{"formula": "Ta₄Rh", "sg": "I4/m, tetragonal", "xc": "PBEsol+DMFT", "electronic heat capacity coefficient γ [mJ/(mol K²)]": 8.555}
{"formula": "Ni₃Co₂", "sg": "Cmmm, orthorhombic", "case": "same cell size and shape as Rh₃Co₂", "xc": "PBEsol+DMFT", "electronic heat capacity coefficient γ [mJ/(mol K²)]": 158.30}
{"formula": "BaCaTaNbO₆", "sg": "F4̄3m, cubic", "xc": "PBEsol+DMFT", "electronic heat capacity coefficient γ [mJ/(mol K²)]": 8.31}
{"formula": "Sr₂MoWO₆", "sg": "C2/m, monoclinic", "xc": "PBEsol+DMFT", "electronic heat capacity coefficient γ [mJ/(mol K²)]": 20.84}
{"formula": "Nb₂FeIr₃", "sg": "Cmmm, orthorhombic", "xc": "PBEsol+DMFT", "electronic heat capacity coefficient γ [mJ/(mol K²)]": 11.766}
{"formula": "Ti₃Co₂", "sg": "P4/mmm, tetragonal", "xc": "PBEsol+DMFT", "electronic heat capacity coefficient γ [mJ/(mol K²)]": 28.930}
{"formula": "VS", "sg": "P-6m2", "xc": "PBEsol+DMFT", "electronic heat capacity coefficient γ [mJ/(mol K²)]": 5.516}
{"formula": "HfV2B6", "sg": "P6/mmm", "case": "(10-10) surface, 4.6 Å film", "xc": "PBEsol+DMFT", "electronic heat capacity coefficient γ [mJ/(mol K²)]": 15.570}
{"formula": "CsFe₂Se₃(110)", "sg": "Cmcm, orthorhombic", "case": "22.1 Å slab", "xc": "PBEsol+DMFT", "electronic heat capacity coefficient γ [mJ/(mol K²)]": 20.142}
{"formula": "CoSe₂", "sg": "C2/m, monoclinic", "case": "at 9 GPa", "experiment": "CoSe2 (phase not stated) at ambient pressure: Sommerfeld coefficient = 11.01 mJ/(mol K²) (polycrystal)", "xc": "PBEsol+DMFT", "electronic heat capacity coefficient γ [mJ/(mol K²)]": 2.397}
{"formula": "CaMoAsO₆", "sg": "P312, trigonal", "case": "same cell size and shape as BaMoAsO₆", "xc": "PBEsol+DMFT", "electronic heat capacity coefficient γ [mJ/(mol K²)]": 20.511}
{"formula": "WMo₂Cr(110)", "sg": "F4̄3m, cubic", "case": "6.5 Å slab", "xc": "PBEsol+DMFT", "electronic heat capacity coefficient γ [mJ/(mol K²)]": 21.460}